r2SCAN run on Sr2PdIn3 (Cm) finished: DOS at EF = 0.31 per eV per atom